Computed values

formula & space group & theory & remark & result \\
\hline
SiO2 & P6322 & rigid-ion Morse (force field) & doubtful & volume of the unit cell 204.1 Å³; number of formula units Z 4 \\
monoclinic iron cobalt boride Fe2CoB2 & No. 10 & PBEsol & - & unit cell volume 42.12 Å³; number of atoms in the cell 5 \\
orthorhombic scandium gallium germanide Sc4Ga3Ge & No. 25 & MACE-MPA-0 (machine-learned potential) & - & conventional cell volume 158.8 Å³; number of atoms in the cell 8 \\
orthorhombic rubidium copper tantalum sulfide Rb2CuTaS4 & No. 70 & r2SCAN & - & cell volume 1818 Å³; number of formula units Z 8 \\